Computed values

- cubic Rb2ThI6 (#225): r²SCAN+rVV10 volume of the conventional unit cell 1670 Å³, number of formula units Z 4
- orthorhombic W2Mo4AlGa (#47): PET-OMAD-S (machine-learned potential) volume of the conventional unit cell 119.6 Å³, number of formula units Z 1
- GeC (P63/mmc): GFN1-xTB (tight binding) (remark: doubtful: it relaxed to a cell whose proportions differ from the given one's by over 8%) volume of the conventional unit cell (4 atoms) 76.79 Å³
- orthorhombic Mg3MnO4 (#65): r²SCAN+U volume of the conventional unit cell (Z = 2) 156.0 Å³
- tetragonal MgZn2WN4 (#121): PET-OMat-S (machine-learned potential) volume of the conventional unit cell 204.3 Å³, number of formula units Z 2, volume per atom 12.77 Å³
- trigonal MgCd3Hg2Te6 (#156): r2SCAN volume of the conventional unit cell 421.6 Å³, number of formula units Z 1
- tetragonal K2OsO2Br4 (#139): HSE06 volume of the conventional unit cell 517.4 Å³, number of formula units Z 2, volume per atom 28.74 Å³
- HfZr5S2Se10 (P1): r²SCAN+D3(BJ) volume of the conventional unit cell (Z = 1) 450.6 Å³, volume per atom 25.04 Å³
- zinc-blende aluminum monophosphide (#216): PBE volume of the conventional unit cell (8 atoms) 167.4 Å³
- triclinic CsGeNbS5 (#2): r²SCAN+rVV10 volume of the conventional unit cell 417.9 Å³, number of atoms in the cell 16, volume per atom 26.12 Å³
- tetragonal NbZrO4 (#123): PBEsol volume of the conventional unit cell 62.75 Å³, number of formula units Z 1
- orthorhombic Sc4FeCu3 (#47): MACE-MPA-0 (machine-learned potential) volume of the conventional unit cell 134.4 Å³, number of atoms in the cell 8